Computed values

1. Mn2Co3Ge [P-3m1]: r2SCAN meta-GGA C11 390 GPa, C12 134 GPa, C13 103 GPa, C33 414 GPa, C44 100 GPa, C14 36.4 GPa
2. monoclinic SnCdCu$_2$TeSe$_3$ [Cm], (20$\bar{1}$) surface, CdSe$_2$ termination above Sn: r²SCAN+rVV10 E$_{vac}$ − E$_F$ 5.24 eV
3. monoclinic SnAuPd$_4$ [C2/m], (100) surface, 4.2 Å film: DFT (PBEsol) surface energy per unit area 1.71 J m⁻²
4. PbCuScSeS2 [Cmcm]: r²SCAN shifted to the HSE06 gap long-wavelength refractive index 3.06, high-frequency dielectric constant 9.39, n(589 nm) 3.55, optical anisotropy Δn in the long-wavelength limit 0.095, optical anisotropy Δn (589 nm) 0.186, direct absorption onset at α = 1 μm⁻¹ 2.16 eV
5. In2Ga4P5As [P3m1], Si substituting for Ga (site 2 of 4), 1 in 16: DFT (PBEsol) theoretical energy gap between occupied and unoccupied states 0.000 eV
6. orthorhombic PtNi$_2$Si$_6$ [Immm]: r2SCAN meta-GGA cell volume per atom 14.0 Å³ per atom
7. monoclinic Ag$_5$Se$_2$F [Cm]: r2SCAN meta-GGA (remark: elastically unstable) C46 -3.3 GPa
8. orthorhombic AuSr$_2$ [Pnma]: r2SCAN meta-GGA gold 5d occupation number per atom 9.9, centroid of the occupied Au 5d PDOS (E$_F$ = 0) -4.62 eV
9. trigonal Ba$_3$P$_6$O$_6$N$_8$ [P$\bar{3}$], (0001) surface, half a plane of Ba termination above Ba and 3 O: r2SCAN meta-GGA surface energy per unit area 0.89 J m⁻²
10. monoclinic EuNaBO$_3$ [C2/m]: r2SCAN meta-GGA theoretical minimum vertical gap between the valence and conduction bands 0.22 eV
11. tetragonal IrZr$_2$ [I4/mcm], (301) surface: r2SCAN meta-GGA surface energy per unit area 2.04 J m⁻²
12. CaMnB2O5 [P21/c]: r²SCAN+U shear modulus μ 45 GPa, Young's modulus E 118 GPa